Computed values

| formula | space group | case | experiment | functional | result |
|---|---|---|---|---|---|
| NiAl3V4O16 | P-1 | - | - | r2SCANh | V/N 10.8 Å3/atom |
| Ca4MnF10 | I4/m | - | - | r2SCAN+U | density 3.44 g/cm^3; energy relative to competing phases 13 meV/atom |
| Ca2PN3 | #64 | (001) facet, 16.8 Å slab | - | r2SCAN | specific surface energy 1.27 J m-2 |
| Lu2Si2O7 | #96 | - | Lu2Si2O7 (type C (monoclinic), C2/m): density = 6.02 g/cm³ (powder, 293 K, pycnometer) | r2SCAN | E above hull 9 meV/atom; energy of cohesion 6.92 eV atom⁻¹; density 6.70 g/cm^3 |
| Na3BiPu2S6 | #12 | - | - | r2SCAN | largest spin magnetic moment in an atom-centered sphere 4.74 μ_B |
| CrNb2Se6 | #2 | - | - | r2SCAN+rVV10 | Bader volume averaged over Cr sites 10.3 Å³; Bader volume averaged over Nb sites 13.3 Å³; Bader volume averaged over Se sites 27.9 Å³ |
| Ca2SnSbO6 | #11 | - | - | r2SCAN | interband imaginary permittivity ε″ at 3 eV 0.39; interband imaginary permittivity ε″ at 5 eV 1.6 |
| C10H18BrNO4S | #4 | - | - | r2SCAN+rVV10 | elastic stiffness constant C44 10.8 GPa; elastic stiffness constant C55 6.2 GPa; elastic stiffness constant C66 6.5 GPa; elastic stiffness constant C15 3.2 GPa; elastic stiffness constant C25 -0.7 GPa; elastic stiffness constant C35 1.4 GPa |